{"compound": "CdSiAs2 (101) with a MgSiAs2 (101) overlayer, fit 3", "method": "hybrid DFT (HSE06)", "remark": "not checked against measurements", "valence-band edge of MgSiAs2 above that of CdSiAs2 [eV]": -0.36, "conduction-band edge of MgSiAs2 above that of CdSiAs2 [eV]": -0.07}
{"compound": "MgF2 (101) with a KAgO (110) overlayer", "method": "r²SCAN+rVV10 with HSE06 band edges", "valence-band edge of KAgO above that of MgF2 [eV]": 3.49, "conduction-band edge of KAgO above that of MgF2 [eV]": -3.18}
{"compound": "GdGaO3 (110) with a Zn2PN3 (100) overlayer", "method": "r²SCAN+rVV10 with HSE06 band edges", "remark": "4f levels left out", "valence-band edge of Zn2PN3 above that of GdGaO3 [eV]": 2.89, "conduction-band edge of Zn2PN3 above that of GdGaO3 [eV]": 1.28}
{"compound": "SrGa2Te4 (010) with an As2Se3 (010) overlayer", "method": "r²SCAN+rVV10 with HSE06 band edges", "valence-band edge of As2Se3 above that of SrGa2Te4 [eV]": -1.22, "conduction-band edge of As2Se3 above that of SrGa2Te4 [eV]": -0.10}
{"compound": "CuScS2 (11-20) with a LiCoO2 (10-14) overlayer", "method": "r²SCAN+rVV10 with HSE06 band edges", "valence-band edge of LiCoO2 above that of CuScS2 [eV]": -1.77, "conduction-band edge of LiCoO2 above that of CuScS2 [eV]": 0.64}
{"compound": "Ag2BaGeS4 (110) with an InSbS3 (001) overlayer", "method": "r²SCAN+rVV10 with HSE06 band edges", "valence-band edge of InSbS3 above that of Ag2BaGeS4 [eV]": -1.66, "conduction-band edge of InSbS3 above that of Ag2BaGeS4 [eV]": -1.13}
{"compound": "F-43m YNiSb(100) on I-42d CuAlTe2(001)", "method": "r²SCAN+rVV10 with HSE06 band edges", "valence-band edge of YNiSb above that of CuAlTe2 [eV]": 0.09, "conduction-band edge of YNiSb above that of CuAlTe2 [eV]": -1.62}
{"compound": "Al6Ge5 (10-11) with a K2Te (111) overlayer", "method": "r²SCAN+rVV10 with HSE06 band edges", "valence-band edge of K2Te above that of Al6Ge5 [eV]": -1.78, "conduction-band edge of K2Te above that of Al6Ge5 [eV]": 0.195}
{"compound": "F-43m CdSe(110) on Fdd2 Ag2O3(010)", "method": "r²SCAN+rVV10 with HSE06 band edges", "valence-band edge of CdSe above that of Ag2O3 [eV]": 1.15, "conduction-band edge of CdSe above that of Ag2O3 [eV]": 0.840}
{"compound": "BaTe3 (100) with a hexagonal CdS (10-10) overlayer", "method": "r²SCAN+rVV10 with HSE06 band edges", "valence-band edge of CdS above that of BaTe3 [eV]": -0.80, "conduction-band edge of CdS above that of BaTe3 [eV]": 0.00}
{"compound": "GaP (111)B with a GaSe (0001) [P6_3/mmc] overlayer", "method": "r²SCAN+rVV10 with HSE06 band edges", "valence-band edge of GaSe above that of GaP [eV]": -1.11, "conduction-band edge of GaSe above that of GaP [eV]": -1.53}
{"compound": "6H SiC (0001)B with a Cu2O (111) overlayer", "method": "r²SCAN+rVV10 with HSE06 band edges", "valence-band edge of Cu2O above that of SiC [eV]": 0.171, "conduction-band edge of Cu2O above that of SiC [eV]": -0.791}
{"compound": "YSF (10-10) with a Sb2Se3 (101) overlayer", "method": "r²SCAN+rVV10 with HSE06 band edges", "valence-band edge of Sb2Se3 above that of YSF [eV]": 1.14, "conduction-band edge of Sb2Se3 above that of YSF [eV]": -1.05}
{"compound": "InP (111)A with a hexagonal MoS2 (0001) overlayer, fit 2", "method": "r²SCAN+rVV10 with HSE06 band edges", "valence-band edge of MoS2 above that of InP [eV]": -0.800, "conduction-band edge of MoS2 above that of InP [eV]": -0.736}
{"compound": "Sr3Ti2O7 (001) with a PbSe (100) overlayer", "method": "r²SCAN+rVV10 with HSE06 band edges", "valence-band edge of PbSe above that of Sr3Ti2O7 [eV]": 1.59}
{"compound": "I41/a BaWO4(101) on P21/c TaON(100)", "method": "r²SCAN+rVV10 with HSE06 band edges", "valence-band edge of BaWO4 above that of TaON [eV]": -0.886, "conduction-band edge of BaWO4 above that of TaON [eV]": 2.25}
{"compound": "SrZn2P2 (0001) with a CaSe (100) overlayer", "method": "r²SCAN+rVV10 with HSE06 band edges", "valence-band edge of CaSe above that of SrZn2P2 [eV]": -0.895, "conduction-band edge of CaSe above that of SrZn2P2 [eV]": 0.506}
{"compound": "Fm-3m CeO2(111) on R-3m GeSb2Te4(0001)", "method": "r²SCAN+rVV10 with HSE06 band edges", "valence-band edge of CeO2 above that of GeSb2Te4 [eV]": -2.72, "conduction-band edge of CeO2 above that of GeSb2Te4 [eV]": 0.531}
{"compound": "Ar (110) with a LaYO3 (100) overlayer", "method": "r²SCAN+rVV10 with HSE06 band edges", "valence-band edge of LaYO3 above that of Ar [eV]": 4.87, "conduction-band edge of LaYO3 above that of Ar [eV]": 0.81}
{"compound": "CdGeAs2 (110) with a CdSiAs2 (110) overlayer, fit 3", "method": "hybrid DFT (HSE06)", "remark": "this method missed its lab check", "valence-band edge of CdSiAs2 above that of CdGeAs2 [eV]": -0.28, "conduction-band edge of CdSiAs2 above that of CdGeAs2 [eV]": 0.73}
{"compound": "P4/nmm AcOCl(001) on Fd-3m Si(100)", "method": "r²SCAN+rVV10 with HSE06 band edges", "valence-band edge of AcOCl above that of Si [eV]": -3.13, "conduction-band edge of AcOCl above that of Si [eV]": 1.45}
{"compound": "F-43m ZnS(111)A on P-3m1 AgScSe2(0001), fit 2", "method": "r²SCAN+rVV10 with HSE06 band edges", "valence-band edge of ZnS above that of AgScSe2 [eV]": -0.863, "conduction-band edge of ZnS above that of AgScSe2 [eV]": 1.19}
{"compound": "CuAlSe2 (110) with an AlAs (110) overlayer", "method": "r²SCAN+rVV10 with HSE06 band edges", "valence-band edge of AlAs above that of CuAlSe2 [eV]": 0.26, "conduction-band edge of AlAs above that of CuAlSe2 [eV]": -0.07}
{"compound": "ScTaO4 (010) with a SiO2 (001) [P4_12_12] overlayer", "method": "r²SCAN+rVV10 with HSE06 band edges", "valence-band edge of SiO2 above that of ScTaO4 [eV]": -0.480, "conduction-band edge of SiO2 above that of ScTaO4 [eV]": 1.28}
{"compound": "P21/c HfO2(11-1) on P21/c TaON(11-1)", "method": "r²SCAN+rVV10 with HSE06 band edges", "valence-band edge of HfO2 above that of TaON [eV]": -1.09, "conduction-band edge of HfO2 above that of TaON [eV]": 1.50}
{"compound": "Pnma SrCaGe(001) on Fm-3m SrO(100)", "method": "r²SCAN+rVV10 with HSE06 band edges", "valence-band edge of SrCaGe above that of SrO [eV]": 3.79, "conduction-band edge of SrCaGe above that of SrO [eV]": -0.127}
{"compound": "cubic CsPbBr3 (100) with a PbS (100) overlayer", "method": "r²SCAN+rVV10 with HSE06 band edges", "valence-band edge of PbS above that of CsPbBr3 [eV]": 0.164, "conduction-band edge of PbS above that of CsPbBr3 [eV]": -0.414}
{"compound": "Cu2CdSiS4 (110) with a ScVO4 (110) overlayer", "method": "r²SCAN+rVV10 with HSE06 band edges", "valence-band edge of ScVO4 above that of Cu2CdSiS4 [eV]": -3.05, "conduction-band edge of ScVO4 above that of Cu2CdSiS4 [eV]": -1.26}
{"compound": "Si2N2O (110) with a Cu3VS4 (110) overlayer", "method": "r²SCAN+rVV10 with HSE06 band edges", "valence-band edge of Cu3VS4 above that of Si2N2O [eV]": 1.23, "conduction-band edge of Cu3VS4 above that of Si2N2O [eV]": -3.42}
{"compound": "Cu2CdGeSe4 (001) with a Co3O4 (100) overlayer", "method": "r²SCAN+rVV10 with HSE06 band edges", "valence-band edge of Co3O4 above that of Cu2CdGeSe4 [eV]": -1.21, "conduction-band edge of Co3O4 above that of Cu2CdGeSe4 [eV]": 1.16}
{"compound": "Fm-3m HfO2(110) on C2/c Nb2O5(100)", "method": "r²SCAN+rVV10 with HSE06 band edges", "valence-band edge of HfO2 above that of Nb2O5 [eV]": -0.02, "conduction-band edge of HfO2 above that of Nb2O5 [eV]": 1.30}
{"compound": "Sr2TiO4 (001) with a ZnGeP2 (100) overlayer", "method": "r²SCAN+rVV10 with HSE06 band edges", "valence-band edge of ZnGeP2 above that of Sr2TiO4 [eV]": 2.51, "conduction-band edge of ZnGeP2 above that of Sr2TiO4 [eV]": 0.842}